r2SCAN meta-GGA gives Ti<sub>3</sub>TaRu<sub>4</sub> (I4/mmm, no. 139) a mean atomic volume of 14.7 Å^3/atom.